Calculated properties

DFT (r2SCAN) run on CuMgRhO4 (Imma) finished: d ln M/d ln V = 0.04, bulk modulus (K) = 176 GPa
DFT (r2SCAN) run on La2Ir4BiSb3 (P-4m2) finished: d ln M/d ln V = 4.44, bulk modulus (K) = 131 GPa
DFT (r2SCAN) run on TiV2Sb (P42/mmc) finished: d ln M/d ln V = 4.52, bulk modulus (K) = 112 GPa
DFT (r2SCAN) run on FePt3Sb8 (P2/m) finished: d ln M/d ln V = 3.75, bulk modulus (K) = 101 GPa
DFT (r2SCAN) run on La2CoNi3Ge4 (P-4m2) finished: d ln M/d ln V = 1.22, bulk modulus (K) = 116 GPa
DFT (r2SCAN) run on Ba5Sr4In4 (Cm) finished: d ln M/d ln V = 2.20, bulk modulus (K) = 18.5 GPa
DFT (r2SCAN) run on Mn2As (Pm) finished: d ln M/d ln V = 0.73, bulk modulus (K) = 74.8 GPa
DFT (r2SCAN) run on Fe5Co3 (P4/mmm) finished: d ln M/d ln V = 0.38, bulk modulus (K) = 203 GPa
DFT (r2SCAN) run on La5Au2Zn (I4/mcm) finished: d ln M/d ln V = 5.51, bulk modulus (K) = 37.2 GPa
DFT (r2SCAN) run on MnPd5 (P-62m) finished: d ln M/d ln V = 0.15, bulk modulus (K) = 167 GPa
DFT (r2SCAN) run on BaIr2O6 (P-31m) finished: d ln M/d ln V = 1.51, bulk modulus (K) = 81.7 GPa
DFT (r2SCAN) run on NiPd2Pt2 (I4/mmm) finished: d ln M/d ln V = 0.42, bulk modulus (K) = 218 GPa